| formula | symmetry | functional | mean electron effective mass [electron masses] |
|---|---|---|---|
| Cd₂SnGeAs₄ | I4̄, #82 | HSE06 + SOC | 0.04 |